Task: estimate the HSE06 result for Na2ZnNb4O8 (R-3m, #166).
Answer: computed min. direct gap 2.28 eV, mass per unit volume 5.96 g/cc and decomposition energy (negative if stable) 71 meV atom⁻¹

Task: estimate the r²SCAN result for Ba10Ge7O3 (P-6m2).
Answer: formation energy -1.3 eV/atom

Task: estimate the r2SCAN + spin-orbit coupling result for K2NaCdCl5 (Cmc21, #36).
Answer: valence-band spin splitting Δ_v 44 meV, coefficient α of the SOC-induced valence-band spin splitting 0.23 eV Å and CB spin splitting 0.00 meV

Q: What does r²SCAN give for HoFe2Al (Pmma, #51)?
A: The mass per unit volume is 7.42 g/cc, the decomposition energy (negative if stable) is -7 meV atom⁻¹ and the density of states at the Fermi level is 0.47 per eV per atom.